P4/mmm MnPt(001) on I-42m Ag2ZnSnS4(001)
functional: r2SCAN+rVV10
remark: this method failed a lab check: work of separation
work of separation: 2.06 J/m²

CoPd7 in I4/mmm
functional: r2SCAN + SOC
orbital moments (spins along c, Co): 0.092 μB
orbital moments (spins along a, Co): 0.084 μB

HfZrO4 in P-4m2, O migration by the vacancy mechanism, charge: -2, path: the easiest that leads in all three directions
functional: r2SCAN on a learned potential's paths
migration barrier in all three directions: 0.80 eV

NdOs4Sb12 in Im-3
functional: r²SCAN
electrons per atom (filled shells, Nd 5d): 2.1
band centre from the Fermi level (filled shells, Nd 5d): -2.57 eV
electrons per atom (filled shells, Os 5d): 7.3
band centre from the Fermi level (filled shells, Os 5d): -1.99 eV
electrons per atom (filled shells, Sb 5s): 1.7
band centre from the Fermi level (filled shells, Sb 5s): -9.09 eV

Y2CF2 in P-3m1, at 600 K
functional: r²SCAN
lattice thermal conductivity: 3.7 W/(m K)
isotopically pure lattice thermal conductivity: 3.7 W/(m K)
lattice thermal conductivity in 100 nm grains: 3.1 W/(m K)
lattice thermal diffusivity: 1.4 mm²/s
isochoric heat capacity: 2.70 MJ/(m³ K)
heat capacity weighted anharmonic linewidth percent of frequency: 5.2

Zr12PtIn3 in P4/mmm
functional: r²SCAN
colour CIELAB (L*): 81
colour CIELAB (a*): 0.00
colour CIELAB (b*): 5
colour CIELAB (C*): 5

TlPbYCl6 in P-31c
functional: r2SCAN+rVV10
electron mass (in the ab plane): 1.6 m_e
electron mass (along c): 3.9 m_e

Ag2CuAlS4 in I-4
functional: r²SCAN
density of states within about 0.2 eV of the Fermi level: 0.796 states/eV per atom